Compound; Symmetry; Case; Theory; Remark; Result
Co2Ni2Ga; R-3m; -; r²SCAN; -; "log moment slope with log volume 0.64; hydrostatic bulk modulus 186 GPa"
DyCoSi; Pnma; -; r²SCAN; -; "states at the Fermi level per eV per atom of its element (Dy 5d) 0.58; states at the Fermi level per eV per atom of its element (Co 3d) 0.82; states at the Fermi level per eV per atom of its element (Si 3p) 0.37"
ScNi5; Cmmm; -; r²SCAN; -; "interband ε2 (0.5 eV) 76; interband ε2 (0.75 eV) 49; interband ε2 (1 eV) 44; interband ε2 (1.25 eV) 39; interband ε2 (1.5 eV) 31; interband ε2 (2 eV) 24"
Sc2Co6B; I4/mmm; -; r²SCAN; -; "log moment slope with log volume 2.01; hydrostatic bulk modulus 154 GPa"
Mn2O3Br; Pnma; -; r2SCAN+U; -; distance to the next valence band of its spin 0.00 eV
YPt5Sb; P4/mmm; -; r²SCAN; -; "elastic constant (C11) 238 GPa; elastic constant (C12) 150 GPa; elastic constant (C13) 150 GPa; elastic constant (C33) 240 GPa; elastic constant (C44) 64.0 GPa; elastic constant (C66) 78.7 GPa"
Ru2OF5; P3_121; -; r²SCAN; -; volume 12.1 Å³/atom
In2Al2P3As; R3m; (0001) biaxial strain, ε∥ = +3%, ε⊥ = 0; GFN1-xTB (tight binding); -; "energy relative to the unstrained cell 18.27 meV/atom; mean in-plane stress, positive in tension 3.807 GPa"
interface of In0.1875Al0.1875Ga0.625N with gallium nitride, pseudomorphic on ZnO(0001); -; -; HSE06+SOC; -; "electron barrier from the first layer into the second 0.216 eV; calculated first layer's gap 2.85 eV; calculated second layer's gap 3.04 eV"
CaBi(BF4)F6; P21/c; -; r²SCAN; -; mean electron effective mass 1.80 m_e
melt-quenched amorphous Ge18Te12Se70; -; -; r2SCAN+rVV10; "a learned potential made the glass; this method failed its lab check; its conductivities tend to be low"; "Allen-Feldman thermal conductivity (100 K) 0.115 W/(m K); Allen-Feldman thermal conductivity (150 K) 0.121 W/(m K); Allen-Feldman thermal conductivity (200 K) 0.124 W/(m K); Allen-Feldman thermal conductivity (250 K) 0.125 W/(m K); Allen-Feldman thermal conductivity (400 K) 0.127 W/(m K); Allen-Feldman thermal conductivity (500 K) 0.127 W/(m K)"
Zn2MnV3O8; C2/m; -; r2SCAN+U; -; "electron density of states mass 1.3 m_e; effective density of conduction states at 300 K 3.6e+19 per cm³; distance to the next conduction band of its spin 0.73 eV; distance to the conduction bottom of the other spin 0.34 eV; hole mass 2.8 m_e; hole density of states mass 4.6 m_e"